Computed values

| Compound | Symmetry | System | Method | Result |
|---|---|---|---|---|
| CrPd12Ga3 | P4/mmm, tetragonal | - | DFT-r2SCAN | total magnetic moment per atom 0.00 μB per atom |
| CaCrCuAs2 | I-4m2, tetragonal | - | r2SCAN + spin-orbit coupling | magnetocrystalline anisotropy constant 0.10 MJ/m³; E_MCA 0.061 meV per magnetic atom; anisotropy field B_a 0.70 T; dimensionless magnetic hardness (κ) 0.98; upper limit of the energy product 27 kJ/m³; magnetization due to electron spin 0.37 T |
| Pd6Ge2As | P-62m | - | DFT-r2SCAN | real part of the dielectric constant at a wavelength of 633 nm -2.2; imaginary part of the dielectric function at 633 nm 27 |
| Ca8PtAu2 | C2/m | - | DFT-r2SCAN | partial DOS of Ca 3d states at E_F per eV and Ca atom 0.47; partial DOS of Pt 5d states at E_F per eV and Pt atom 0.057; partial DOS of Au 5d states at E_F per eV and Au atom 0.029 |
| ZrTiCSe | P-3m1, trigonal | - | DFT-r2SCAN | partial DOS of Zr 4d states at E_F per eV and Zr atom 0.23; partial DOS of Ti 3d states at E_F per eV and Ti atom 0.44; partial DOS of C 2p states at E_F per eV and C atom 0.025; partial DOS of Se 4p states at E_F per eV and Se atom 0.028 |
| La3Ni7Ga2 | R-3m, rhombohedral | - | DFT-r2SCAN | Bader partial charge averaged over La sites 1.25 e; Bader partial charge averaged over Ni sites -0.53 e; Bader partial charge averaged over Ga sites -0.02 e |
| NpPt6B2 | P6/mmm, hexagonal | - | DFT-r2SCAN | N(E_F) 0.34 per eV per atom |
| Cd4As2Br3 | Pa-3, cubic | on the r2SCAN+rVV10 structure | G₀W₀@r2SCAN | computed band-gap energy 2.13 eV |